Calculations on Ti2S3 [R-3] with r2SCAN meta-GGA (remark: the magnetic order is undecided) yield a total magnetic moment of 0.58 μB/formula unit.
With r²SCAN+rVV10, we obtain for Sr2Ni5Si3 [Ibam] a total magnetic moment of 0.00 μB/formula unit.
With vdW-DF2, we obtain for C15 LaPt2 a total magnetic moment of 0.00 μB/formula unit.
With PBE+U, we obtain for BaCr3O6 [C2/m] (remark: other calculations of this phase find no net moment) a total magnetic moment of 8.0 μB/formula unit.
With optB86b-vdW, we obtain for Sn3O4 [C2/m] a total magnetic moment of 0.00 μB/formula unit.
Calculations on Sm3CuSnS7 [P63] with r2SCAN meta-GGA (remark: 4f moments left out) yield a total magnetic moment of 0.00 μB/formula unit.
With r2SCAN meta-GGA, we obtain for Cu2GaBSe4 [I-4] a total magnetic moment of 0.00 μB/formula unit.
Calculations on CuMgInTe3 [I-42d] with r²SCAN+rVV10 yield a total magnetic moment of 0.00 μB/formula unit.
With r²SCAN+rVV10, we obtain for CuMnO2 [P-1] a total magnetic moment of 0.00 μB/formula unit.
Calculations on Lu2CrO6 [P42/nnm] with r2SCAN meta-GGA yield a total magnetic moment of 0.00 μB/formula unit.
Calculations on Sr2Ni4Si3 [I-4m2] with PBEsol+SOC (remark: another spin order may be lower) yield a total magnetic moment of 0.65 μB/formula unit.
Calculations on VSn2PtS8 [P2/m] with HSE03 (remark: doubtful: the run may have ended in a false, metastable or unconverged electronic or spin state; another spin order may be lower) yield a total magnetic moment of 1.02 μB/formula unit.
With r2SCAN meta-GGA, we obtain for Sc2CoRhGa4 [Amm2] a total magnetic moment of 0.00 μB/formula unit.
With PBEsol+SOC, we obtain for Pr2CoCu3B4 [C222] (remark: another spin order may be lower) a total magnetic moment of 4.19 μB/formula unit.
With r²SCANh, we obtain for BaSrCeO4 [Pnma] a total magnetic moment of 0.00 μB/formula unit.
With HISS, we obtain for Cs2MnBr4 [I4/mmm] (remark: not the ground state) a total magnetic moment of 5.00 μB/formula unit.